Formula & Symmetry & Method & Remark & Result \\
\hline
hexagonal GaLaZn & P6$_3$/mmc & r2SCAN meta-GGA & - & volume of the unit cell (Z = 2) 140.7 Å³ \\
orthorhombic Co$_2$Ge$_2$Lu & Fmmm & r2SCAN meta-GGA & - & volume of the unit cell 300.4 Å³; number of atoms in the cell 20; volume per atom 15.02 Å³ \\
rhombohedral Au$_2$La$_2$Pd$_{15}$ & R$\bar{3}$m & r2SCAN meta-GGA & - & volume of the unit cell (hexagonal axes, 57 atoms) 989.0 Å³ \\
zinc-blende HgTe & - & r2SCAN meta-GGA & - & volume of the unit cell (8 atoms) 284.7 Å³; volume per atom 35.59 Å³ \\
monoclinic CdGe$_2$O$_7$Sn & C2 & r2SCAN meta-GGA & - & volume of the unit cell 285.1 Å³; number of formula units Z 2; volume per atom 12.96 Å³ \\
V2RuCoSi2 & Pmn21 & WC & - & volume of the unit cell 152.3 Å³; number of atoms in the cell 12 \\
metamunirite (NaO$_3$V) & - & r2SCAN meta-GGA & - & volume of the unit cell 287.2 Å³; number of formula units Z 4 \\
monoclinic Al$_3$GaIn$_2$P$_6$ & Cm & PET-OMAD-S (machine-learned potential) & - & volume of the unit cell 531.3 Å³; number of atoms in the cell 24; volume per atom 22.14 Å³ \\
monoclinic Br$_5$CrLi$_2$O & Cm & PET-OMat-S (machine-learned potential) & - & volume of the unit cell (Z = 2) 519.2 Å³ \\
tetragonal CuHg$_2$Ti & I$\bar{4}$m2 & r2SCAN meta-GGA & - & volume of the unit cell 139.9 Å³; number of formula units Z 2 \\
rhombohedral Hf$_2$Mo$_3$Nb & R$\bar{3}$m & LAK & - & volume of the unit cell (hexagonal axes) 343.7 Å³; number of atoms in the cell 18 \\
tetragonal CuHfTi & P4/nmm & MACE-MPA-0 (machine-learned potential) & - & volume of the unit cell (6 atoms) 103.1 Å³ \\
tetragonal Ir$_5$NbTi$_4$ & P4/mmm & r2SCAN meta-GGA & - & volume of the unit cell (10 atoms) 150.7 Å³ \\
NaRb4NBr2 & R-3m & MACE-MPA-0 (machine-learned potential) & doubtful: it relaxed to a cell whose proportions differ from the given one's by over 8% & volume of the unit cell (hexagonal axes) 898.1 Å³; number of formula units Z 3 \\
Mg2VNi9 & P4/mmm & r2SCAN meta-GGA & - & volume of the unit cell 136.7 Å³; number of atoms in the cell 12 \\
tetragonal Nb$_5$O$_6$Sb & I4/mmm & r2SCAN+rVV10 & - & volume of the unit cell 315.1 Å³; number of atoms in the cell 24; volume per atom 13.13 Å³ \\